Computed values

## Cs2Ga2Bi2O (C2/m, monoclinic)
SCAN+rVV10 results
unit-cell volume (Z = 2): 439.5 Å³

## TmTiSbO6 (P312, trigonal)
r²SCAN results
unit-cell volume (9 atoms): 109.6 Å³
volume per atom: 12.18 Å³

## BaAg2SnSe4 (I-42m, tetragonal)
r²SCAN results
unit-cell volume: 453.5 Å³
number of atoms in the cell: 16
volume per atom: 28.34 Å³

## SrPbO2 (P4/mmm)
PBEsol results
unit-cell volume (4 atoms): 68.22 Å³